First-principles data

At the r2SCAN level, Sc<sub>2</sub>OS (R3m) shows a formation energy of -2.53 eV atom⁻¹. According to r2SCAN, Fe5Si3 (P63/mcm) has a formation energy of -0.24 eV atom⁻¹. When Fe5Si3 (P63/mcm) is measured, the formation enthalpy is -244.8 kJ/mol, or -0.3171 eV/atom. At the r2SCAN level, LaPt<sub>7</sub> (Fm-3m) (NM calculation) shows a formation energy of -0.39 eV atom⁻¹. According to r2SCAN, CoPt2 (P-3m1) has a formation energy of -0.11 eV atom⁻¹. At the r2SCAN+rVV10 level, C<sub>22</sub>H<sub>40</sub>N<sub>14</sub>S<sub>4</sub> (P-1) shows a formation energy of -0.14 eV atom⁻¹. At the SCAN+rVV10 level, ZrVN2 (P-6) (remark: doubtful: it includes the strain energy of another functional's geometry) shows a formation energy of -1.43 eV atom⁻¹. According to LDA, IrCu (Pm-3m) has a formation energy of 0.31 eV atom⁻¹. At the r2SCAN level, YF3 (P63/m) shows a formation energy of -4.47 eV atom⁻¹. In the lab, YF3 (orthorhombic, Pnma) shows a formation enthalpy of -1718 kJ/mol. At the PBEsol level, Mg2SiO4 (I-42d) shows a formation energy of -2.87 eV atom⁻¹. As measured, Mg2SiO4 (Pnma) has a formation enthalpy of -2174 kJ/mol (298 K). According to r2SCAN, Ca<sub>2</sub>IrPt<sub>3</sub>Ga<sub>4</sub> (P-4m2) has a formation energy of -0.90 eV atom⁻¹. According to PET-OMat-S (machine-learned potential), PtNiCuAl<sub>3</sub> (P4mm) has a formation energy of -0.60 eV atom⁻¹. According to HSE06, Ag3RuF7 (Cm) (remark: doubtful: it includes the strain energy of another functional's geometry) has a formation energy of -1.47 eV atom⁻¹. According to N12, VIr<sub>2</sub>Te<sub>6</sub> (C2/m) (remark: doubtful: it includes the strain energy of another functional's geometry) has a formation energy of -0.25 eV atom⁻¹. At the r2SCAN level, AgNi6S8 (R-3) shows a formation energy of -0.36 eV atom⁻¹. According to r2SCAN+rVV10, ordered Ge<sub>0.5</sub>Si<sub>0.5</sub>F<sub>3</sub> (Fmmm) has a formation energy of -2.84 eV atom⁻¹. According to r2SCAN+rVV10, CuC2H4SI (P4/n) has a formation energy of -0.16 eV atom⁻¹. At the r2SCAN+U level, CuCrO<sub>4</sub> (Cmcm) shows a formation energy of -1.36 eV atom⁻¹. At the r2SCAN+rVV10 level, a randomly substituted solid solution of HgMgS (Hg content 63.6%) (F-43m) shows a formation energy of -0.72 eV atom⁻¹. At the r2SCAN level, Sr<sub>2</sub>Mg<sub>4</sub>Au<sub>3</sub>Zn (P-4m2) shows a formation energy of -0.50 eV atom⁻¹. According to PBEsol, ScSeF (Cmcm) has a formation energy of -2.66 eV atom⁻¹. According to r2SCAN, Sc<sub>2</sub>HfN<sub>3</sub> (P-3m1) has a formation energy of -2.15 eV atom⁻¹. At the r2SCAN level, Lu<sub>3</sub>Ta<sub>12</sub>NbO<sub>36</sub> (Pm) shows a formation energy of -3.18 eV atom⁻¹. At the r2SCAN+rVV10 level, Cs3Ag2PuCl9 (P-3m1) shows a formation energy of -1.90 eV atom⁻¹. At the LDA level, HgSbO<sub>2</sub>I (P2<sub>1</sub>/m) shows a formation energy of -1.10 eV atom⁻¹. At the r2SCAN level, RbPoO<sub>3</sub> (Pm-3m) shows a formation energy of -1.22 eV atom⁻¹. At the HSE06 level, WSnTe<sub>4</sub> (Cm) (remark: doubtful: it includes the strain energy of another functional's geometry) shows a formation energy of 0.08 eV atom⁻¹. According to r2SCAN, ordered In<sub>1.75</sub>Ga<sub>0.25</sub>O<sub>3</sub> (C2/c) has a formation energy of -1.86 eV atom⁻¹. At the SCAN+rVV10 level, CsRh2As2 (I4/mmm) (remark: doubtful: it includes the strain energy of another functional's geometry) shows a formation energy of -0.76 eV atom⁻¹. At the r2SCAN level, Co3GeTe4 (I-42m) shows a formation energy of 0.05 eV atom⁻¹. According to r2SCAN, AgCuHgGeTe<sub>4</sub> (I-4) has a formation energy of -0.14 eV atom⁻¹. At the optB88-vdW level, Mg3Sn3Se2Te4 (C2/m) (remark: doubtful: it includes the strain energy of another functional's geometry) shows a formation energy of -0.71 eV atom⁻¹. According to HSE06, Pb<sub>4</sub>La<sub>2</sub>O<sub>7</sub> (P-1) has a formation energy of -2.04 eV atom⁻¹.